Simulation summary

Hf6FeBi2 (P-62m) was studied in DFT-r2SCAN, where its energy above hull (E_hull) equals 14 meV atom⁻¹, its cohesive energy of the solid equals 5.47 eV atom⁻¹, its N(E_F) equals 0.59 per eV per atom, its γ_band equals 12.42 mJ/(mol K²), its mass density equals 13.3 g/cm3 and its formation energy E_f calculated with spin–orbit coupling (SOC) equals -0.188 eV atom⁻¹. Within harmonic phonons (r2SCAN+U, with PBEsol+U's Born charges), Li2CrO3 (C2/m, monoclinic) is found to have a ratio of upper to lower edge of the lowest phonon band gap (r2SCAN+U, 1 if no gap) of 1, a zero-point energy (r2SCAN+U) of 74.9 meV atom⁻¹, a vibrational entropy at 298 K (r2SCAN+U) of 85.2 J/(mol K) and a vibrational heat capacity C_v at 298 K from r2SCAN+U harmonic phonons of 109.2 J/(mol K). TlPaO3 (Pm-3m, cubic) was studied in r2SCAN, harmonic, at constant volume, where its r2SCAN harmonic phonon heat capacity at 298 K equals 110.5 J/(mol K). NiSnO3 (R3c, rhombohedral) was studied in r2SCAN+U, where its isochoric molar heat capacity at 50 K equals 9.5 J/(mol K), its isochoric molar heat capacity at 100 K equals 34.0 J/(mol K), its isochoric molar heat capacity at 200 K equals 74.0 J/(mol K), its isochoric molar heat capacity at 298 K equals 95.0 J/(mol K), its isochoric molar heat capacity at 600 K equals 115.5 J/(mol K) and its isochoric molar heat capacity at 1000 K equals 121.5 J/(mol K). Pd3Al (Pm-3m, cubic) was studied in PBEsol+DMFT, where its Sommerfeld constant equals 6.012 mJ/(mol K²). Cs3NaLa2Ru2O12 (P-4m2, tetragonal) was studied in PBEsol+DMFT, where its Sommerfeld constant equals 46.06 mJ/(mol K²). A (0001)-oriented slab of Pt3Zn2 (slab thickness ca. 11 Å, Miller indices {111} in the underlying cubic lattice, Ni substitution at the outermost Pt positions) was studied in PBEsol+DMFT, where its Sommerfeld constant equals 15.255 mJ/(mol K²). VNi14Ge (P4/mmm, tetragonal) was studied in DFT-r2SCAN, where its energy above hull (E_hull) equals 37 meV atom⁻¹, its cohesive energy of the solid equals 4.69 eV atom⁻¹, its N(E_F) equals 1.18 per eV per atom, its γ_band equals 44.5 mJ/(mol K²) and its mass density equals 9.12 g/cm3. Ti4O5 (I4/m, tetragonal) (under biaxial strain of +2% in the (100) plane, other dimensions fixed) was studied in PBEsol+DMFT, where its Sommerfeld constant equals 14.688 mJ/(mol K²). Cu5Zn (Amm2, orthorhombic) was studied in DFT-r2SCAN, where its energy above hull (E_hull) equals 13 meV atom⁻¹, its cohesive energy of the solid equals 3.53 eV atom⁻¹, its N(E_F) equals 0.29 per eV per atom, its γ_band equals 4.08 mJ/(mol K²) and its mass density equals 9.02 g/cm3. Within DFT-r2SCAN, cubic SnP is found to have an average linear CTE at 300 K of 16.15 ppm/K, a macroscopic Grüneisen parameter at 300 K of 2.135, an isobaric heat capacity at 300 K of 49.46 J/(mol K) and a S_298.15 of 70.86 J/(mol K). Within DFT-r2SCAN, MgZrCoRh (P4mm, tetragonal) is found to have an energy above hull (E_hull) of 76 meV atom⁻¹, a cohesive energy of the solid of 4.84 eV atom⁻¹, a N(E_F) of 0.34 per eV per atom, a γ_band of 3.20 mJ/(mol K²) and a mass density of 7.28 g/cm3. Within PBEsol+DMFT, MnAl3 (P4_2/mnm, tetragonal) is found to have a Sommerfeld constant of 17.600 mJ/(mol K²). Within r2SCAN, harmonic, at constant volume, Cd7Te6S (R3m, rhombohedral) is found to have a r2SCAN harmonic phonon heat capacity at 298 K of 340 J/(mol K). ZrSiTe (P4/nmm, tetragonal) was studied in r2SCAN+rVV10, where its mass-specific heat capacity at 300 K equals 0.285 J g⁻¹ K⁻¹ and its electronic heat capacity equals 0.3 J/(mol K). Within PBEsol+DMFT, ReRu4Co3 (Cmm2, orthorhombic) (under 1.5 GPa pressure) is found to have a Sommerfeld constant of 32.352 mJ/(mol K²).